[HSEsol] cubic EuF2: unit cell volume (12 atoms) = 192.7 Å³
[SevenNet-0 (machine-learned potential)] SrCaAg in I4mm: unit cell volume = 206.3 Å³, number of formula units Z = 2, volume per atom = 34.39 Å³
[PBEsol] tetragonal BaO2 in I4/mmm: unit cell volume (Z = 2) = 96.14 Å³
[MS-PBEl] NbTa3B4 in No. 221: unit cell volume = 96.24 Å³, number of formula units Z = 1
[PBEsol] PdBaS in No. 198: unit cell volume = 279.5 Å³, number of atoms in the cell = 12
[r2SCAN] Cu2Ge in P4/nmm: unit cell volume (Z = 2) = 81.47 Å³, volume per atom = 13.58 Å³
[r2SCAN] In4BPSb4 in No. 160: unit cell volume (hexagonal axes, 30 atoms) = 919.0 Å³, volume per atom = 30.63 Å³
[PET-OMAD-S (machine-learned potential)] Zn2Ti in No. 164: unit cell volume = 86.47 Å³, number of formula units Z = 2
[r2SCAN] V2Mo3HfN6 in No. 156: unit cell volume (Z = 1) = 118.0 Å³
[r2SCAN] Ti4VSiSb2 in I4/mcm: unit cell volume = 541.1 Å³, number of atoms in the cell = 32, volume per atom = 16.91 Å³
[MACE-MPA-0 (machine-learned potential)] Ta5WN6 in No. 12: unit cell volume (24 atoms) = 257.4 Å³
[r2SCAN] cubic ScN: unit cell volume (Z = 4) = 91.01 Å³, volume per atom = 11.38 Å³
[PBEsol] SnGeO4 in I-4m2: unit cell volume = 150.8 Å³, number of formula units Z = 2
[PET-OMat-S (machine-learned potential)] wurtzite InN in No. 186: unit cell volume (4 atoms) = 64.35 Å³
[r2SCAN] NiPrGe in No. 62: unit cell volume (12 atoms) = 232.7 Å³
[PBEsol] Al3ScN4 in No. 215: unit cell volume = 91.10 Å³, number of formula units Z = 1
[r2SCAN] MnP-type VS: unit cell volume (8 atoms) = 108.3 Å³
[SevenNet-0+D3(BJ) (machine-learned potential)] Mg2CdZn2O5 in R3m: unit cell volume (hexagonal axes) = 387.1 Å³, number of formula units Z = 3
[r²SCAN+rVV10] Hg2OS in No. 1: unit cell volume (16 atoms) = 344.6 Å³
[PET-OMat-S (machine-learned potential)] PbRbTe2 in No. 140: unit cell volume = 632.0 Å³, number of formula units Z = 4, volume per atom = 39.50 Å³
[MACE-MPA-0 (machine-learned potential)] Cd3N2 in No. 194: unit cell volume = 168.0 Å³, number of atoms in the cell = 10
[r2SCAN] ZnCd5SSe5 in No. 156: unit cell volume (Z = 1) = 327.8 Å³
[r²SCAN+rVV10] Bi8S3 in No. 166: unit cell volume (hexagonal axes) = 1016 Å³, number of formula units Z = 3
[r²SCAN+rVV10] AgCsBr2 in No. 63: unit cell volume (16 atoms) = 528.5 Å³
[r2SCAN] Rb2GeTeO6 in No. 146: unit cell volume (hexagonal axes, 30 atoms) = 464.7 Å³, volume per atom = 15.49 Å³
[PBEsol] Bi2ErLi3 in No. 164: unit cell volume = 132.7 Å³, number of formula units Z = 1
[r2SCAN] Ga4Ru2La3 in No. 12: unit cell volume (Z = 2) = 400.5 Å³, volume per atom = 22.25 Å³
[PET-OMat-S (machine-learned potential)] ordered PtS0.5Se0.5Te in No. 156: unit cell volume (6 atoms) = 136.9 Å³
[PET-OMat-S (machine-learned potential)] GeSe in No. 44: unit cell volume = 324.0 Å³, number of atoms in the cell = 12
[r2SCAN] Pb3SnSTe3 in No. 25: unit cell volume = 263.0 Å³, number of atoms in the cell = 8
[r²SCAN+U] MoGdO4 in No. 15: unit cell volume = 301.4 Å³, number of formula units Z = 4, volume per atom = 12.56 Å³
[MEAM (force field)] AlPd in No. 198: unit cell volume (8 atoms) = 108.4 Å³